[Stillinger-Weber (force field)] ordered ZnS0.5Se0.5 (Cm, no. 8), Cm order with 61% unlike pairs: atomic volume = 21.5 Å³ per atom
[r2SCAN meta-GGA] boron carbide (B4C) (Cm, no. 8): atomic volume = 7.2 Å³ per atom
[r2SCAN meta-GGA] Fr3Mn2O8 (R-3m): Curie transition temperature = 42 K, magnetic transition temperature from mean-field theory (MFT) = 57 K, Curie–Weiss temperature = 57 K, bandwidth of spin-wave excitations = 95 meV
[r2SCAN + SOC] GaTeCl (Pnnm), electrons: max. power factor/τ (T = 300 K) = 16 ×10¹⁰ W/(m K² s), max. power factor/τ (T = 600 K) = 41 ×10¹⁰ W/(m K² s), max. power factor/τ (T = 900 K) = 63 ×10¹⁰ W/(m K² s)
[r2SCAN meta-GGA] PtSeCl (P42/mmc): Vzz(Se) = 4.16 ×10²¹ V/m², Se quadrupolar asymmetry parameter ηQ = 0.91, Vzz(Cl) = -17.9 ×10²¹ V/m², Cl quadrupolar asymmetry parameter ηQ = 0.47, absolute value of the nuclear quadrupole coupling constant of chlorine = 35.5 MHz, highest Cl NQR frequency = 18.4 MHz
[r2SCAN meta-GGA] Ti4CrN5 (I4/mmm, no. 139): bulk modulus B = 287 GPa
[r2SCAN meta-GGA] TiAl3-type InPd3 (I4/mmm, no. 139), at 600 K (remark: metallic, and in good metals electrons carry most of the heat; by r2SCAN, their part is 170 W/(m K) at 300 K; the lattice part leaves out scattering by electrons, so may be too high): lattice thermal conductivity = 2.9 W/(m K), lattice thermal conductivity κ_pure of isotopically pure material = 3.0 W/(m K), lattice contribution to the thermal conductivity with 100 nm grains = 2.7 W/(m K), phonon thermal diffusivity = 1.1 mm²/s, CV per unit volume = 2.57 MJ/(m³ K), heat-capacity-weighted phonon–phonon linewidth in per cent of frequency = 5.5
[DFT-LDA] Ga5As4Sb (I-4), neutral Sb interstitial, 40-atom cell: calculated E_LUMO − E_HOMO = 0.000 eV
[rev-vdW-DF2] sillenite-type TiBi12O20: bulk modulus B = 59 GPa
[r2SCAN meta-GGA] PdAlIrO6 (P-31c): formation enthalpy = -1.32 eV atom⁻¹
[r2SCAN meta-GGA] Ga2Al3P2Bi3 (R3m): minimum optical phonon frequency ω_min at the Γ point (imaginary modes negative) = 27.52 cm^-1, direction-averaged lattice contribution to the thermal conductivity at 300 K = 12.42 W/(m K), lattice thermal conductivity perpendicular to the c axis at 300 K = 14.77 W/(m K), average lattice thermal conductivity of the isotopically pure crystal at 300 K = 12.47 W/(m K)
[r2SCAN+U] FeVO4 (Cmcm), at 300 K: κ_lat (a axis) = 13 W/(m K), lattice thermal conductivity along the b axis = 9.5 W/(m K), κL,c = 9.4 W/(m K)
[r2SCAN meta-GGA] popovite (Cu5O10As2), at 300 K: v_median of heat carriers along the axis of smallest κ = 1.5 km/s, median τph (heat carriers, lowest-κ direction) = 8.5 ps
[HSE06 hybrid DFT] Mo2BaO6 (C2/m, no. 12) (remark: doubtful: it includes the strain energy of another functional's geometry): formation enthalpy = -2.33 eV atom⁻¹
[rVV10] silver gallium telluride (AgGaTe2) (P3m1, no. 156): minimum optical phonon frequency ω_min at the Γ point (imaginary modes negative) = -31.82 cm^-1
[MACE-MPA-0 (machine-learned potential)] ordered ZnSn0.5Si0.5P2 (I-4, no. 82): atomic volume = 21.5 Å³ per atom
[r2SCAN meta-GGA] Hf3GeC2 (P63/mmc), (10-10) surface: surface energy σ = 2.00 J/m2
[r2SCAN+rVV10 with HSE06 band edges] SnCdCu2Te2S2 (Fmm2, no. 42), antimony atom occupying a tin lattice site, in the growth that favours it most: energy of formation for net charge +1 with the electron chemical potential at the VBM = 0.56 eV, energy of formation for net charge 0 with the electron chemical potential at the VBM = 0.83 eV, energy of formation for net charge -1 with the electron chemical potential at the VBM = 1.30 eV
[r2SCAN meta-GGA] In3Au2IrZr2Hf (Amm2, no. 38): orbital-resolved DOS at EF for Hf 5d (eV⁻¹ per Hf atom) = 0.82, orbital-resolved DOS at EF for Zr 4d (eV⁻¹ per Zr atom) = 0.95, orbital-resolved DOS at EF for Ir 5d (eV⁻¹ per Ir atom) = 0.29, orbital-resolved DOS at EF for Au 5d (eV⁻¹ per Au atom) = 0.098, orbital-resolved DOS at EF for In 5s (eV⁻¹ per In atom) = 0.009, orbital-resolved DOS at EF for In 5p (eV⁻¹ per In atom) = 0.23
[r2SCAN + SOC] RhAsS (Pca21), holes (remark: The undoped crystal's own electrons and holes change the coefficient by 10 μV/K or more up to 10¹⁸ per cm³ at 900 K, and the second set's often at heavier doping and lower temperature too. Those values hang on the gap, and on giving electrons and holes the same relaxation time. r2SCAN usually makes a gap too narrow. HSE06 gives these bands a gap of 1.83 eV): absolute Seebeck coefficient S(T = 600 K) at doping level N = 1e+18 cm⁻³ = 711 uV/K, absolute Seebeck coefficient S(T = 600 K) at doping level N = 1e+19 cm⁻³ = 513 uV/K, absolute Seebeck coefficient S(T = 600 K) at doping level N = 1e+20 cm⁻³ = 318 uV/K, absolute Seebeck coefficient S(T = 600 K) at doping level N = 1e+21 cm⁻³ = 144 uV/K
[r2SCAN meta-GGA] IrMnLiO6 (C2, no. 5): valence-band hole effective mass at an angle of 9° to a = 1.9 m_e, hole effective mass at 9° from the normal to the ab plane = 2.8 m_e, hole effective mass along b = 4.5 m_e
[r2SCAN+rVV10] Li2PbCdBr6 (R3): average electron effective mass = 1.00 m_e
[HSE06 + SOC] Bi2Se2S (R3m, no. 160): effective mass of holes mh along the highest-mass direction = 0.87 m_e, hole density-of-states effective mass = 0.43 m_e, effective density of states in the valence band at 300 K = 7e+18 cm⁻³
[r2SCAN + SOC] BaAgF5 (P-1), holes (remark: The undoped crystal's own electrons and holes change the coefficient by 10 μV/K or more up to 10¹⁸ per cm³ at 900 K, and the second set's often at heavier doping and lower temperature too. Those values hang on the gap, and on giving electrons and holes the same relaxation time. r2SCAN usually makes a gap too narrow. HSE06 gives these bands a gap of 2.98 eV): max. power factor/τ (T = 300 K) = 14 ×10¹⁰ W/(m K² s), max. power factor/τ (T = 600 K) = 14 ×10¹⁰ W/(m K² s), max. power factor/τ (T = 900 K) = 12 ×10¹⁰ W/(m K² s)
[r2SCAN+rVV10] C15H12N2O3 (P21, no. 4): mean C Bader volume = 9.7 Å³, mean H Bader volume = 6.3 Å³, mean O Bader volume = 15.3 Å³, mean N Bader volume = 21.9 Å³
[r2SCAN+rVV10] perovskite calcium tin oxide: ρ = 5.60 g/cm³, decomposition energy (negative if stable) = -31 meV/atom, cohesive energy of the solid = 5.42 eV atom⁻¹ [experiment: density 5.572 g/cm³ (perovskite type, X-ray cell volume)]
[r2SCAN+rVV10] Zr2La2O5Te2 (I4/mmm, no. 139): energy separation between the two highest valence bands = 0.00 eV
[r2SCAN meta-GGA] SrAgAu4 (F-43m): imaginary dielectric function ε2 (interband only) at 0.5 eV = 51, imaginary dielectric function ε2 (interband only) at 0.75 eV = 28, imaginary dielectric function ε2 (interband only) at 1 eV = 31, imaginary dielectric function ε2 (interband only) at 1.25 eV = 38, imaginary dielectric function ε2 (interband only) at 1.5 eV = 29, imaginary dielectric function ε2 (interband only) at 2 eV = 10
[r2SCAN meta-GGA] Nb4As3 (Cmcm, no. 63), (001) face: surface energy σ = 1.61 J/m2
[r2SCAN meta-GGA] AlLiK2Cl6 (Fm-3m, no. 225): energy separation between the two highest valence bands = 0.00 eV
[r2SCAN meta-GGA] Lu4CON2 (R-3m, no. 166): atomic volume = 13.8 Å³ per atom
[r2SCAN+U] Mn2Ni3Li5O10 (P-1, no. 2): Ni 3d orbital occupancy per atom = 8.2, centre of gravity of the occupied Ni 3d states with respect to the top of the valence band = -3.05 eV, Mn 3d orbital occupancy per atom = 4.8, centre of gravity of the occupied Mn 3d states with respect to the top of the valence band = -4.15 eV, O 2p orbital occupancy per atom = 5.1, centre of gravity of the occupied O 2p states with respect to the top of the valence band = -3.08 eV